DFT results

crystal & space group & method & L* & CIE a* & b* value & C*$_{ab}$ \\
\hline
tetragonal BiSr$_{3}$Te$_{4}$ & #139 & r2SCAN+rVV10 & 46 & 4 & -15 & 16 \\
RuI2Br & Amm2 & r2SCAN+rVV10 & 63 & -3 & 2 & 4 \\
orthorhombic AlZn$_{2}$Ag$_{5}$ & #55 & r2SCAN & 88 & 0.00 & 1 & 1 \\
tetragonal Fe$_{2}$Ti$_{3}$ & #123 & r2SCAN & 80 & 0.00 & 0.00 & 0.00 \\
UNi4Sn & F-43m & r2SCAN & 79 & -1 & -1 & 2 \\
orthorhombic ordered Ta$_{0.9375}$Nb$_{0.0625}$ & #65 & r2SCAN & 68 & 13 & -3 & 14 \\
orthorhombic Ti$_{4}$ZrN$_{6}$ & #63 & r2SCAN & 59 & -6 & -11 & 13 \\
orthorhombic ZnNi$_{3}$Ca$_{4}$ & #25 & r2SCAN & 78 & 0.00 & -1 & 1 \\
tetragonal ordered Mg$_{1.5}$Zn$_{0.5}$Au & #123 & r2SCAN & 95 & 0.00 & 1 & 1 \\
La6NSe3S2 & C2/m & r2SCAN+rVV10 & 46 & 30 & 1 & 30 \\
NbMo4Ir5 & P4/mmm & r2SCAN & 83 & -1 & 0.00 & 1 \\
tetragonal Au$_{2}$CuTa & #99 & r2SCAN & 79 & 5 & 8 & 9 \\
orthorhombic AlZr$_{2}$Si$_{2}$ & #71 & r2SCAN & 77 & 1 & 1 & 2 \\
tetragonal Au$_{2}$La$_{2}$Ca & #127 & r2SCAN & 82 & -2 & 11 & 11 \\
tetragonal MgLu$_{2}$Ge$_{2}$ & #127 & r2SCAN & 76 & -1 & 1 & 2 \\
orthorhombic Sn$_{2}$InPt$_{2}$RhY$_{3}$ & #38 & r2SCAN & 75 & -1 & 0.00 & 1 \\
tetragonal In$_{12}$PdLa$_{3}$ & #123 & r2SCAN & 87 & 0.00 & 5 & 5 \\
tetragonal Rh$_{2}$HfMg & #123 & r2SCAN & 77 & 2 & 2 & 2 \\
monoclinic IrCa$_{2}$ & #12 & r2SCAN & 72 & 3 & 1 & 3 \\
hexagonal MgSc$_{4}$C$_{2}$Te & #187 & r2SCAN & 69 & -4 & 4 & 6 \\
monoclinic Pb$_{2}$Mg$_{3}$Ba & #12 & r2SCAN & 80 & 0.00 & -1 & 1 \\
monoclinic Al$_{2}$Zn$_{4}$Ag$_{3}$ & #12 & r2SCAN & 91 & -1 & 4 & 4 \\
tetragonal PtW$_{4}$Ta$_{5}$ & #123 & r2SCAN & 79 & 2 & 5 & 6 \\
Sr2RhPtSn4 & Amm2 & r2SCAN & 71 & 0.00 & -1 & 1 \\
tetragonal Rh$_{5}$HfY$_{2}$B$_{2}$ & #127 & r2SCAN & 73 & 3 & 4 & 5 \\
TaPdAl2 & P4/mmm & r2SCAN & 77 & 2 & 0.00 & 2 \\
tetragonal Sn$_{4}$InRh$_{3}$Ba$_{2}$ & #115 & r2SCAN & 78 & 4 & 14 & 14 \\
orthorhombic Sn$_{2}$Mg$_{5}$Ba & #71 & r2SCAN & 81 & 2 & -4 & 4 \\
hexagonal Zr$_{5}$Hf & #189 & r2SCAN & 83 & -2 & 2 & 3 \\
SrCaMgIn & F-43m & r2SCAN & 84 & -3 & -2 & 4 \\
rhombohedral Ni$_{3}$CuSe$_{6}$ & #146 & r2SCAN & 84 & 0.00 & 3 & 3 \\
BaCaInGa & F-43m & r2SCAN & 82 & 2 & -3 & 4 \\